At the DFT-HSE06 level, Nb₂FePtSn₂ (I4̄2d, tetragonal) shows a lowest q = 0 optical phonon frequency ν_opt (minus sign if imaginary) of 96.57 1/cm.
At the r2SCAN+rVV10 level, C₁₁H₁₂Cl₃N₂O₂PS (P1̄, triclinic) shows an average electron effective mass of 7.10 m₀.
At the DFT-HSE06 level, C₇H₇N₂NdO₈ (P1̄, triclinic) (remark: 4f levels left out) shows a calculated lowest direct bandgap of 4.46 eV.
At the r2SCAN+rVV10 with HSE06 band edges level, rhombohedral MgCN₂(011̄2) grown on rhombohedral Al₂O₃(011̄2) shows a barrier height for holes going from MgCN₂ to Al₂O₃ of 1.42 eV and a barrier height for electrons going from Al₂O₃ to MgCN₂ of -1.75 eV.
According to HSE06+D3(BJ), Y₂H₂SeS₃ (Pm, monoclinic) (uniaxially strained by -1.5% along [010]) (remark: without LO-TO splitting) has a highest phonon wavenumber at q = 0 (without LO–TO splitting) of 2661 1/cm.
According to DFT-r2SCAN, NdZnIn (P6₃/mmc, hexagonal) has a size of the In NMR quadrupolar coupling CQ of 122 MHz and a highest zero-field quadrupole resonance frequency of the In nuclei of 20.4 MHz.
At the DFT-PBEsol level, NaK₂AgO₂ (I4/mmm, tetragonal) shows an average electron effective mass of 0.82 m₀.
According to r2SCAN+U, MnUF₆·3H₂O (C2/c, monoclinic) has a principal component of the electric field gradient at the manganese site of 2.15 ×10²¹ V/m², an asymmetry parameter of the electric field gradient at Mn of 0.23, a size of the Mn NMR quadrupolar coupling CQ of 17.2 MHz and a highest zero-field quadrupole resonance frequency of the Mn nuclei of 5.10 MHz.
According to r2SCAN+rVV10 and r2SCAN, CsYZnSe₃ (Cmcm, orthorhombic) has an electron Fröhlich parameter αe of 2.11, an electron-polaron binding energy Eb of 49 meV, an electron effective mass including polaronic renormalisation of 1.0 m₀, a Fröhlich polaron coupling constant for holes of 2.22, a stabilisation energy of the hole polaron of 52 meV and a hole polaron effective mass of 1.1 m₀.
According to DFT-r2SCAN, SrCuCrS₃ (P2₁/m, monoclinic) has a Sr a-axis RMS displacement at 298 K of 0.103 angstrom, a root mean square displacement (RMSD) of Sr along the crystallographic b axis at 298 K of 0.079 angstrom, an rms displacement of Sr along c at 298 K of 0.100 angstrom, a Cu a-axis RMS displacement at 298 K of 0.127 angstrom, a root mean square displacement (RMSD) of Cu along the crystallographic b axis at 298 K of 0.105 angstrom and an rms displacement of Cu along c at 298 K of 0.099 angstrom.
At the DFT-HSE06 level, the Ga_In–Fᵢ center in cubic In₂O₃ (remark: Ga_In–F_i can rearrange into a lower defect; shallow levels aren't counted) shows a q_min (most negative stable charge) of -1 e.
At the r2SCAN+rVV10 level, Y₃GaSe₆ (Cmc2₁, orthorhombic) shows a ∂Eg/∂p of -19.9 meV/GPa, a calculated V(dE_g/dV) of 1.18 eV, a calculated aV (lowest direct gap) of 2.02 eV and a B of 59.6 GPa.